DFT results

Compound; Symmetry; Case; Method; Remark; Result
LuScAu2O6; P2/m; +4.5% biaxial strain in the (100) plane; r²SCAN; -; "longest O bond length in the first coordination shell 2.211 angstrom; strain perpendicular to the (100) plane -2.310 %"
(001)-oriented BaIrGe surface; P213; 10.1-Å-thick slab; rev-vdW-DF2; doubtful: it includes the strain energy of another functional's geometry; surface energy per unit area 0.9 J/m2
(010)-oriented Zr2IrP surface; P21/m; 5.7-Å-thick slab; r2SCAN+rVV10; -; N(E) within ~0.2 eV of E_F 0.840 states/eV per atom
SrSm2Al2O7; I4/mmm; -; r²SCAN; -; "density of states effective mass for electrons 0.60 m₀; effective conduction band density of states (300 K) 1.2e+19 cm⁻³; splitting between the lowest and second-lowest conduction bands 1.35 eV; m_h 1.5 m₀; hole density-of-states effective mass 3.3 m₀; effective DOS N_v (T = 300 K) 1.5e+20 cm⁻³"
BaMg2PtSi; I4mm; -; r²SCAN; -; "perceptual lightness L* 80; CIELAB red-green coordinate a* -5; CIELAB yellow-blue coordinate b* 7; chroma C* 9"
AgGaSiSe4; I-4; -; r2SCAN+rVV10 and r2SCAN; -; "square of the largest thickness-shear coupling factor k 1.3 %; maximum e_31,f 0.18 C/m²; energy-harvesting figure of merit FOM_max 0.4 GPa"
SrAu2Al; Pnma; -; r²SCAN; -; "shortest Au–Al bond length 2.54 angstrom; shortest Sr–Au bond length 3.23 angstrom"
Si0.8125Ge0.1875/Si0.5Ge0.5 on Si0.75Ge0.25(001); -; -; HSE06+SOC; -; "conduction-band edge of Si0.5Ge0.5 above that of Si0.8125Ge0.1875 0.193 eV; valence-band edge of Si0.8125Ge0.1875 above that of Si0.5Ge0.5 -0.298 eV; computed bandgap of Si0.8125Ge0.1875 1.007 eV; computed bandgap of Si0.5Ge0.5 0.902 eV"
1T-hafnium disulfide; P-3m1; Ta-on-Hf substitution; HSE; -; "no-phonon line energy for hole trapping by the defect in charge state 0 1.49 eV; relaxation energy E_rel (hole capture, initial charge 0) 0.31 eV; average phonon energy for hole capture in charge state 0 35 meV; Huang–Rhys factor S (lower bound, hole capture, q = 0) 8.7; classical energy barrier for hole capture by multiphonon emission at charge 0 1.14 eV; peak emission energy E_em for hole capture at charge 0 (if radiative) 1.18 eV"
chalcopyrite silver aluminum sulfide; -; Cl-on-S substitution; r2SCAN with HSE06 band edges; -; "no-phonon line energy for hole trapping by the defect in charge state 0 2.99 eV; relaxation energy E_rel (hole capture, initial charge 0) 0.87 eV; average phonon energy for hole capture in charge state 0 22 meV; Huang–Rhys factor S (lower bound, hole capture, q = 0) 39.3; classical energy barrier for hole capture by multiphonon emission at charge 0 1.28 eV; peak emission energy E_em for hole capture at charge 0 (if radiative) 2.12 eV"
AgMgNiF6; C2/c; -; r2SCAN+U; -; "electron effective mass m_e* at 27° to [101] 1.4 m₀; electron effective mass m_e* at 6° to [10−1] 4.4 m₀; effective electron mass in the b direction 20 m₀"
CuAlSnSe4; I-4; Ga on Sn's site, in the growth that favours it most; r2SCAN+rVV10 with HSE06 band edges; -; formation energy ΔE_f with the Fermi level at the center of the bandgap 0.06 eV
Sr2IrSi; R3m; -; r2SCAN+rVV10; -; "C11 81.6 GPa; C12 47.1 GPa; C13 10.9 GPa; C33 49.3 GPa; C44 3.9 GPa; C14 1.8 GPa"
WMoSe4; Cmm2; -; r2SCAN and r2SCAN+rVV10; -; ε(0) 12
MoCr4Ga; F-43m; -; r²SCAN; -; "free-carrier plasma energy without interband screening 4.62 eV; lowest plasmon frequency 21.21 eV; absorptance averaged over the solar spectrum in the opaque limit 37 %; T_vis of a 10 nm film 10 %; absorptive part ε_2 of the interband dielectric function averaged from 800 to 2500 nm 38"
PtMn; R-3m; -; PBEsol+DMFT; "not the ground state; doubtful: the result may owe much to the strain of another method's geometry"; "largest screened d-shell local moment in the paramagnetic phase 2.316 μB; largest instantaneous d-shell magnetic moment 2.910 μB"
RbAcSiSe4; P21/m; -; r2SCAN+rVV10; -; "average Bader volume per Rb atom 28.9 Å^3; average Bader volume per Ac atom 25.4 Å^3; average Bader volume per Si atom 7.9 Å^3; average Bader volume per Se atom 38.1 Å^3"
RaMg(CO3)2; R-3m; -; r²SCAN; -; "basal-plane hole effective mass 1.4 m₀; m_h* along c 9.3 m₀"
α-Ti2Se (100)/cubic CoSi2 (111) interface; -; -; r2SCAN+rVV10; -; "work of separation (WoS) 2.89 J/m2; d_min (film–substrate) 2.33 angstrom; Φ(Ti2Se) − Φ(CoSi2) -1.39 eV"
half-Heusler lithium zinc arsenide; -; electrons in the conduction band; r2SCAN+SOC; -; "maximum S²σ/τ at 300 K for abs(S) ≥ 100 μV/K 1.2 ×10¹⁰ W/(m K² s); maximum S²σ/τ at 600 K for abs(S) ≥ 100 μV/K 22 ×10¹⁰ W/(m K² s)"
Cu2Nb8O21; C2/m; -; r²SCAN; -; "high-frequency relative permittivity 7.42; ionic contribution to the dielectric constant 24.6; index of refraction (n) 2.72; birefringence δ 0.181; sub-gap reflectivity R 0.214; electronic polarisability 55.5 Å³ per formula unit"
ScIn2; Pnma; -; r²SCAN; -; worst-axis ρ_0λ 24.6 ×10⁻¹⁶ Ω m²
YCuZnAs2; P3m1; -; HSE06+SOC; -; "intrinsic Seebeck coefficient at 300 K with DOS scattering 576 uV/K; intrinsic Seebeck coefficient at 600 K with DOS scattering 290 uV/K; intrinsic Seebeck coefficient at 900 K with DOS scattering 204 uV/K"
LaFeSi2; Cmcm; -; r²SCAN; -; compression modulus 96 GPa